First-principles data

[revPBE0] ZnS (space group P63mc), +2.25% uniaxial strain along [1-100]: calculated minimum direct energy gap = 4.042 eV [measured: unstrained ZnS (cubic, F-43m): band gap 3.8 eV (single crystal)]
[HSE06] EuNpO3 (space group Pnma): calculated bandgap = 1.61 eV
[r2SCAN] LaAgOSe (space group P4/nmm), neutral H interstitial, 32-atom cell, from the pure elements: defect formation enthalpy ΔH_f = 2.29 eV
[PBEsol+DMFT at 600 K with a fixed double counting, paramagnetic] Co2PdGa3 (space group P-3m1), double counting: fixed, bands: pbesol, kelvin: 600: E_g (DMFT, paramagnetic) = 0.0 eV, m*/m_DFT from DMFT = 1.75, γ_DMFT per f.u. = 26.5 mJ/(mol K²), largest long-lived local moment along one axis in paramagnetic DMFT = 0.44 Bohr magnetons, largest DMFT instantaneous on-site magnetic moment (z component) = 1.42 Bohr magnetons
[a thermal average over PBEsol's bands (fitted to HSE06's)] zinc blende MgSe (space group F-43m): electron conductivity mass m*_c from the HSE06 band structure = 0.218 m0
[HSE06] BaNiO2 (space group Cmcm), +0.8% biaxial strain in the (100) plane: calculated bandgap = 2.95 eV
[DD-PBE0] wurtzite MgTe (space group P63mc), substitutional Cr impurity at the Mg site (Cr_Mg), 1 in 18: calculated largest gap near E_F = 1.912 eV, calculated energy of the lowest unoccupied state relative to the highest occupied state = 1.912 eV, total magnetic moment per cell = 4 Bohr magnetons, largest single-site spin moment (m_max) = 3.713 Bohr magnetons [measured: undoped MgTe (β, wurtzite, P63mc): band gap 3.49 eV (direct)]
[PBEsol] NiGe3S2Te2 (space group R-3m): DOS near E_F (about ±0.2 eV) = 0.500 states/eV per atom